Mo3TaN4 in P2/m, No. 10
functional: GGA-PBEsol
cell volume V (8 atoms): 80.07 Å³